First-principles data

Crystal	Space group	System	Method	Remark	Result
YOF	P21/c, #14	sulfur on the fluorine site	r2SCAN with HSE06 band edges	further charges may be stable	number of unpaired electrons in the +3 charge state 0.00; number of unpaired electrons in the +1 charge state 0.00; number of unpaired electrons in the 0 charge state 1; number of unpaired electrons in the -1 charge state 0.00
CsNaTe	P4/nmm	Na vacancy	r2SCAN+rVV10 with HSE06 band edges	further charges may be stable	number of unpaired electrons in the 0 charge state 1; number of unpaired electrons in the -1 charge state 0.00
ternary skutterudite Co2Ge3Te3	-	oxygen on the tellurium site, site (0.05, 0.6, 0.6), multiplicity 18, Wyckoff letter f	r2SCAN with HSE06 band edges	further charges may be stable	number of unpaired electrons in the 0 charge state 0.00; number of unpaired electrons in the -1 charge state 1
La2ZnPdO6	P21/c, #14	fluorine on the oxygen site, at (0.34, 0.21, 0.05) on a 4e lattice site	r2SCAN with HSE06 band edges	-	number of unpaired electrons in the +1 charge state 0.00; number of unpaired electrons in the 0 charge state 1
Sr3B6O11F2	P21, #4	strontium vacancy defect, 2a site at (0.44, 0.64, 0.47)	r2SCAN with HSE06 band edges	-	number of unpaired electrons in the +1 charge state 1; number of unpaired electrons in the 0 charge state 0.00; number of unpaired electrons in the -1 charge state 1; number of unpaired electrons in the -2 charge state 0.00
Ca3BN3	P4/mmm	B vacancy	r2SCAN with HSE06 band edges	-	number of unpaired electrons in the 0 charge state 1; number of unpaired electrons in the -1 charge state 0.00; number of unpaired electrons in the -2 charge state 1; number of unpaired electrons in the -3 charge state 0.00
BaLa2In2O7	P42/mnm	O vacancy, site 8j at 0.31 0.31 0.29	r2SCAN with HSE06 band edges	further charges may be stable	number of unpaired electrons in the +2 charge state 0.00; number of unpaired electrons in the +1 charge state 1; number of unpaired electrons in the 0 charge state 0.00
Cd3SiO5	P4/nmm, #129	lithium on the cadmium site, Wyckoff position 4d (0, 0, 0)	r2SCAN with HSE06 band edges	further charges may be stable	number of unpaired electrons in the 0 charge state 1; number of unpaired electrons in the -1 charge state 0.00
NiAs-type MgTe	-	antimony on the tellurium site	r2SCAN+rVV10 with HSE06 band edges	-	number of unpaired electrons in the +2 charge state 1; number of unpaired electrons in the 0 charge state 1; number of unpaired electrons in the -1 charge state 0.00
ringwoodite (Mg2SiO4)	-	fluorine on the oxygen site	r2SCAN with HSE06 band edges	-	number of unpaired electrons in the +1 charge state 0.00; number of unpaired electrons in the 0 charge state 1; number of unpaired electrons in the -1 charge state 0.00
Al2Ge2O7	C2/c, #15	germanium vacancy defect	r2SCAN with HSE06 band edges	further charges may be stable	number of unpaired electrons in the +2 charge state 0.00; number of unpaired electrons in the +1 charge state 1; number of unpaired electrons in the 0 charge state 0.00; number of unpaired electrons in the -2 charge state 0.00; number of unpaired electrons in the -4 charge state 0.00
MoSeS	P-6m2	Se on Mo's site, site 1a at 0 0 0	r2SCAN+rVV10 with HSE06 band edges	further charges may be stable	number of unpaired electrons in the 0 charge state 0.00; number of unpaired electrons in the -1 charge state 1
Cd4OS3	Pmn21, #31	interstitial oxygen	r2SCAN with HSE06 band edges	-	number of unpaired electrons in the +1 charge state 1; number of unpaired electrons in the 0 charge state 0.00
Sr4Nb2O9	P63/m, #176	interstitial strontium	r2SCAN with HSE06 band edges	further charges may be stable	number of unpaired electrons in the +2 charge state 0.00; number of unpaired electrons in the +1 charge state 1; number of unpaired electrons in the 0 charge state 0.00
ScInTe3	Cmc21	Co on Sc's site	r2SCAN+rVV10 with HSE06 band edges	-	number of unpaired electrons in the 0 charge state 0.00; number of unpaired electrons in the -1 charge state 3; number of unpaired electrons in the -2 charge state 2
baryte (BaSO4)	-	nitrogen on the oxygen site, Wyck. 4c, x/a = 0.41, y/b = 0.25, z/c = 0.89	r2SCAN with HSE06 band edges	-	number of unpaired electrons in the +3 charge state 0.00; number of unpaired electrons in the +2 charge state 1; number of unpaired electrons in the +1 charge state 0.00; number of unpaired electrons in the 0 charge state 1; number of unpaired electrons in the -1 charge state 0.00
LiNbO2	R3m, #160	hydrogen interstitial defect	r2SCAN with HSE06 band edges	-	number of unpaired electrons in the +1 charge state 0.00; number of unpaired electrons in the 0 charge state 1; number of unpaired electrons in the -1 charge state 0.00
1T-ZrS2	P-3m1, #164	nickel on the zirconium site	r2SCAN+rVV10 with HSE06 band edges	further charges may be stable	number of unpaired electrons in the 0 charge state 0.00; number of unpaired electrons in the -1 charge state 1; number of unpaired electrons in the -2 charge state 2
Li3TlTiS4	P-43m, #215	magnesium on the lithium site	r2SCAN+rVV10 with HSE06 band edges	-	number of unpaired electrons in the +1 charge state 0.00; number of unpaired electrons in the 0 charge state 1
M-YTaO4	C2/c	Ta vacancy	r2SCAN with HSE06 band edges	further charges may be stable	number of unpaired electrons in the +3 charge state 0.00; number of unpaired electrons in the +2 charge state 1; number of unpaired electrons in the 0 charge state 1; number of unpaired electrons in the -1 charge state 2; number of unpaired electrons in the -5 charge state 0.00
Sc2Mo3O12	Pbcn, #60	fluorine on the oxygen site, crystallographic site 8d, x/a = 0.17, y/b = 0.36, z/c = 0.2	r2SCAN with HSE06 band edges	further charges may be stable	number of unpaired electrons in the +1 charge state 0.00; number of unpaired electrons in the 0 charge state 1
Mg2Al2S5	P-3m1, #164	magnesium vacancy defect	r2SCAN+rVV10 with HSE06 band edges	further charges may be stable	number of unpaired electrons in the +3 charge state 1; number of unpaired electrons in the +2 charge state 0.00; number of unpaired electrons in the 0 charge state 0.00; number of unpaired electrons in the -1 charge state 1; number of unpaired electrons in the -2 charge state 0.00
Zn4O(AsO4)2	P21/c, #14	zinc vacancy defect, at (0.29, 0.74, 0.96) on a 4e lattice site	r2SCAN with HSE06 band edges	-	number of unpaired electrons in the +3 charge state 1; number of unpaired electrons in the +2 charge state 0.00; number of unpaired electrons in the 0 charge state 0.00; number of unpaired electrons in the -1 charge state 1; number of unpaired electrons in the -2 charge state 0.00
NaLaGa4S8	Fddd, #70	fluorine on the sulfur site, 32h site at (0.0, 0.34, 0.5)	r2SCAN with HSE06 band edges	-	number of unpaired electrons in the +1 charge state 0.00; number of unpaired electrons in the 0 charge state 1; number of unpaired electrons in the -1 charge state 0.00